First-principles data

Formula, Space group, System, Theory, Remark, Result
Bi3RuFe2O9, "C2/m, No. 12", -, HSE06, -, largest spin moment on one atom 4.197 μB
MnAl2S2Se2, "P1, No. 1", -, LDA, -, largest spin moment on one atom 4.545 μB
NbVCl6, "I4/mmm, No. 139", -, PBEsol, not the ground state; doubtful, largest spin moment on one atom 2.030 μB
FeGe2F6, "P-1, No. 2", (001)-plane biaxial strain: -2%, r2SCAN+rVV10, -, largest spin moment on one atom 3.710 μB
Co2Ga2S5, P63/mmc, -, HSE06, -, largest spin moment on one atom 1.254 μB
HNiOCl, "R3m, No. 160", -, r2SCAN, -, largest spin moment on one atom 1.655 μB
LiHoSe2, "R-3m, No. 166", -, r2SCAN, -, largest spin moment on one atom 3.922 μB
Rb2NaMnO4, "P21/m, No. 11", -, PBEsol, -, largest spin moment on one atom 1.444 μB
Mn2CrS6, "C2/m, No. 12", -, HSE06, -, largest spin moment on one atom 3.434 μB
Na2FeRuO6, R-3, -, HSE06, doubtful, largest spin moment on one atom 3.519 μB
LaFeF6, "Fm-3m, No. 225", (110)-plane biaxial strain: -0.8%, HSE06, -, "largest spin moment on one atom 4.283 μB; energy relative to the unstrained cell 0.969 meV/atom; mean in-plane stress, positive in tension -1.010 GPa"
Rb2PuO2Cl4, C2/m, +1.6% biaxial strain in the (001) plane, HSE06, -, largest spin moment on one atom 2.251 μB
C10H14FeN4O12, "P-1, No. 2", -, rVV10, -, largest spin moment on one atom 3.525 μB
Li2IrCl6, "R-3, No. 148", "2D form, thickness 1 layer", PBEsol+SOC, -, "largest spin moment on one atom 0.200 μB; largest orbital moment on one atom, in size 0.344 μB"
Na2IrF6, "P-31m, No. 162", -, HISS, -, largest spin moment on one atom 0.657 μB
Sr2CuSi2O7, "P-421m, No. 113", -, r2SCAN, -, largest spin moment on one atom 0.708 μB